silver bismuth tetraiodide (AgBiI4) [Imma]; DFT (PBE); volume of the conventional unit cell (24 atoms): 1020 Å³; volume per atom: 42.49 Å³
hexagonal Li3P [P63/mmc]; r2SCAN meta-GGA; cell volume: 117.0 Å³; number of formula units Z: 2